| compound | symmetry | system | theory | remark | result |
|---|---|---|---|---|---|
| D022 niobium trialuminide | - | T = 600 K | DFT-r2SCAN | - | median group velocity of heat-carrying phonons along the direction of lowest thermal conductivity 3.3 km s⁻¹; median relaxation time τ of the heat carriers in the most thermally resistive direction 5.5 ps |
| HfSn2Se6 | R-3 | - | r2SCAN+D3(BJ) | - | lowest zone-center optical phonon frequency (negative if imaginary) 28.41 cm^-1 |
| BaSe2S | P-421m | - | r2SCAN+SOC | The undoped crystal's own electrons and holes change the coefficient by 10 μV/K or more up to 10¹⁸ per cm³ at 900 K, and the second set's often at heavier doping and lower temperature too. Those values hang on the gap, and on giving electrons and holes the same relaxation time. r2SCAN usually makes a gap too narrow. HSE06 gives these bands a gap of 1.86 eV | relaxation-time-normalized electrical conductivity of the undoped crystal at 600 K 3.5e-05 ×10¹⁸ per Ω m s; relaxation-time-normalized electrical conductivity of the undoped crystal at 900 K 0.0043 ×10¹⁸ per Ω m s |
| SrCa(O2)2 | C2 | - | DFT-HSE06 | - | B (HSE06) 86 GPa; elastic shear modulus μ at the HSE06 level 41 GPa; Young's modulus calculated with HSE06 106 GPa |